Calculations on Rb5Li6B11O22 (C2) with r²SCAN yield a shear modulus of 23.9 GPa, a Young's modulus of 61.7 GPa, a Poisson ratio of 0.29, a density of 2.87 g/cm³, a hydrostatic bulk modulus of 46.5 GPa and a universal anisotropy index of 0.97. Experiment gives MgGa2O4 (Fd-3m) a density of 5.298 g/cm³ (spinel, X-ray density) and a bulk modulus of 192 GPa (spinel, single crystal, 298 K, calculated from measured stiffnesses). Calculations on spinel MgGa2O4 (Fd-3m) with r²SCAN yield a shear modulus of 85.3 GPa, a Young's modulus of 222 GPa, a Poisson ratio of 0.30, a density of 5.22 g/cm³, a hydrostatic bulk modulus of 186 GPa and a universal anisotropy index of 1.0. With r²SCAN, we obtain for HfNiSi (Pnma) a shear modulus of 115 GPa, a Young's modulus of 285 GPa, a Poisson ratio of 0.24, a density of 10.2 g/cm³, a hydrostatic bulk modulus of 184 GPa and a universal anisotropy index of 0.15. Calculations on PdAu5In2 (Pbam) with r²SCAN yield a shear modulus of 17.6 GPa, a Young's modulus of 50.6 GPa, a Poisson ratio of 0.44, a density of 15.3 g/cm³, a hydrostatic bulk modulus of 135 GPa and a universal anisotropy index of 0.96. Calculations on Ca2HgSn (Fm-3m) with r²SCAN yield a shear modulus of 31.2 GPa, a Young's modulus of 74.1 GPa, a Poisson ratio of 0.19, a density of 5.93 g/cm³, a hydrostatic bulk modulus of 39.8 GPa and a universal anisotropy index of 0.01. Experiment gives BaGe2 (Pnma) a density of 5.14 g/cm³ (orthorhombic BaSi2 type). Calculations on BaGe2 (Pnma) with r²SCAN yield a shear modulus of 19.2 GPa, a Young's modulus of 48.0 GPa, a Poisson ratio of 0.25, a density of 5.10 g/cm³, a hydrostatic bulk modulus of 31.5 GPa and a universal anisotropy index of 0.30. Calculations on TiTa2Ru5B2 (P4/mbm) with r²SCAN yield a shear modulus of 166 GPa, a Young's modulus of 419 GPa, a Poisson ratio of 0.26, a density of 12 g/cm³, a hydrostatic bulk modulus of 291 GPa and a universal anisotropy index of 0.05. Calculations on BaCo4B4 (P4_2/n) with r²SCAN yield a shear modulus of 94.8 GPa, a Young's modulus of 242 GPa, a Poisson ratio of 0.28, a density of 6.95 g/cm³, a hydrostatic bulk modulus of 177 GPa and a universal anisotropy index of 0.45. Calculations on C24H24I2S2Si2 (P-1) with r2SCAN+rVV10 yield a shear modulus of 3.6 GPa, a Young's modulus of 9.7 GPa, a Poisson ratio of 0.35, a density of 1.84 g/cm³, a hydrostatic bulk modulus of 10.3 GPa and a universal anisotropy index of 3.8. Calculations on Ir5Ge7 (I4mm) with r²SCAN yield a shear modulus of 66.9 GPa, a Young's modulus of 179 GPa, a Poisson ratio of 0.34, a density of 12.3 g/cm³, a hydrostatic bulk modulus of 187 GPa and a universal anisotropy index of 0.76. With r²SCAN, we obtain for BaSr2Zn4 (Immm) a shear modulus of 8.2 GPa, a Young's modulus of 22.5 GPa, a Poisson ratio of 0.36, a density of 4.52 g/cm³, a hydrostatic bulk modulus of 27.2 GPa and a universal anisotropy index of 0.46. Calculations on CaVP2O7 (P-1) with r2SCAN+U yield a shear modulus of 49 GPa and a Young's modulus of 122 GPa. Calculations on Y2Fe2Al2C (C2/m) with r²SCAN yield a shear modulus of 55.8 GPa, a Young's modulus of 139 GPa, a Poisson ratio of 0.25, a density of 4.87 g/cm³, a hydrostatic bulk modulus of 91.0 GPa and a universal anisotropy index of 0.93. Calculations on Sc4FeIr3 (I4/mmm) with r²SCAN yield a shear modulus of 73.1 GPa, a Young's modulus of 189 GPa, a Poisson ratio of 0.30, a density of 10.2 g/cm³, a hydrostatic bulk modulus of 154 GPa and a universal anisotropy index of 0.04. Calculations on Zr4SnC2Bi (P-6m2) with r²SCAN yield a shear modulus of 72.6 GPa, a Young's modulus of 184 GPa, a Poisson ratio of 0.26, a density of 8.05 g/cm³, a hydrostatic bulk modulus of 130 GPa and a universal anisotropy index of 0.06. Calculations on FeGeSbO6 (P4_2nm) with r2SCAN+U yield a shear modulus of 118 GPa and a Young's modulus of 301 GPa.